DFT results

Q: What does r²SCAN give for Cu4(NH3)(CN2)2 (P63mc)?
A: The occupation n_3d per Cu atom is 9.7, the occupied Cu 3d band centre relative to the VBM is -2.08 eV, the occupation n_2p per C atom is 2.0, the occupied C 2p band centre relative to the VBM is -6.10 eV, the occupation n_2p per N atom is 4.1 and the occupied N 2p band centre relative to the VBM is -6.04 eV.